* ZrHfN2 in P3m1, no. 156: PET-OMAD-S (machine-learned potential) volume of the unit cell 184.6 Å³, number of formula units Z 4
* AlInSb2 in P-4m2, no. 115: PET-OMAD-S+D3(BJ) (machine-learned potential) volume of the conventional unit cell 122.4 Å³, number of formula units Z 1
* PbSnSi4CGe5 in R3, no. 146: PET-OMat-S (machine-learned potential) volume of the unit cell (hexagonal axes) 791.6 Å³, number of formula units Z 3, volume per atom 21.99 Å³
* Ba3CsGe4 in Pmmn, no. 59: r²SCAN cell volume V 555.4 Å³, number of atoms in the cell 16
* ZnCd2S3 in P6_3mc, no. 186: LDA volume of the unit cell (12 atoms) 268.9 Å³
* Co3Si5 in R-3m: r²SCAN cell volume (hexagonal axes, 24 atoms) 286.1 Å³, volume per atom 11.92 Å³
* Ti3Rh6SnGe2 in Immm: r²SCAN unit cell volume (24 atoms) 349.5 Å³, volume per atom 14.56 Å³
* PtCoO2 in R-3m: GGA-PBEsol unit cell volume (hexagonal axes, Z = 3) 121.1 Å³
* OsEu2H6 in I4/mmm, no. 139: r²SCAN unit-cell volume (Z = 2) 241.7 Å³
* beta-GaSe in P6_3/mmc, no. 194: r²SCAN+D4 conventional cell volume (8 atoms) 197.0 Å³, volume per atom 24.63 Å³
* AlO in Immm: GGA-PBEsol unit cell volume 100.3 Å³, number of formula units Z 4, volume per atom 12.54 Å³
* Bi2Te2Se in P2_1/m, no. 11: r²SCAN cell volume (Z = 2) 341.2 Å³